DFT results

AgZn2InS4 [I-42m, #121] was studied in DFT (r2SCAN), where its volume of the conventional unit cell (16 atoms) equals 350.9 Å³.
1T-Sc2CCl2 [P-3m1, #164] was studied in LDA+U, where its volume of the conventional unit cell (Z = 1) equals 85.60 Å³.
Within MACE-MPA-0 (machine-learned potential), Ba2ZnIn [I4/mmm, #139] is found to have a volume of the conventional unit cell (Z = 2) of 295.2 Å³.
Within DFT (r2SCAN), K2PdAs2 [Cmcm, #63] is found to have a volume of the conventional unit cell (Z = 4) of 564.0 Å³.